First-principles data

tetragonal Ti<sub>2</sub>RhIr (P4/mmm, No. 123) was studied in DFT (r2SCAN), where its D(E<sub>F</sub>) with spin-orbit interaction equals 0.96 per eV per atom and its cohesive energy E<sub>c</sub> including the spin-orbit interaction equals 6.10 eV/atom.
W2Rh3B5 (Imm2) was studied in DFT (r2SCAN), where its D(E<sub>F</sub>) with spin-orbit interaction equals 0.36 per eV per atom and its cohesive energy E<sub>c</sub> including the spin-orbit interaction equals 6.53 eV/atom.
KTl2IrBr8 (P2/m) was studied in r2SCAN+rVV10, where its D(E<sub>F</sub>) with spin-orbit interaction equals 0.45 per eV per atom.
Within DFT (r2SCAN), NaRhUSe3 (Cmcm) is found to have a D(E<sub>F</sub>) with spin-orbit interaction of 0.46 per eV per atom.
Within r2SCAN+rVV10, cubic CuMn<sub>2</sub>Te<sub>4</sub> (Fd-3m, No. 227) is found to have a D(E<sub>F</sub>) with spin-orbit interaction of 0.39 per eV per atom.
Within DFT (r2SCAN), CaPdPt3B (P6/mmm) is found to have a D(E<sub>F</sub>) with spin-orbit interaction of 0.39 per eV per atom.
Y2RhSn (P4/mmm) was studied in DFT (r2SCAN), where its D(E<sub>F</sub>) with spin-orbit interaction equals 0.54 per eV per atom.
tetragonal La<sub>2</sub>Ni<sub>3</sub>RuSn<sub>4</sub> (P-4m2, No. 115) was studied in DFT (r2SCAN), where its D(E<sub>F</sub>) with spin-orbit interaction equals 0.54 per eV per atom.